DFT results

We ran VASP (PBE, half hole) on H3CO–Si–O–Si–OH dimers and found that its O 1s core-level shift is 0.44 eV and its Si 2p chemical shift for the right-hand atom is 1.59 eV.